Calculated properties

TASK gives orthorhombic Ta$_3$AlO$_9$ (space group Pmc2$_1$) a computed direct–fundamental bandgap difference (TASK) of 0.01 eV.
TASK gives SrSnTeO6 (space group P312) a computed direct–fundamental bandgap difference (TASK) of 0.16 eV.
TASK gives rhombohedral ordered Hf$_{0.5}$Zr$_{2.5}$N$_4$ (space group R-3m) a computed direct–fundamental bandgap difference (TASK) of 0.20 eV.
TASK predicts that tetragonal TiCu$_2$Na$_2$Se$_4$ (space group P4$_2$/mcm) has a computed direct–fundamental bandgap difference (TASK) of 0.00 eV.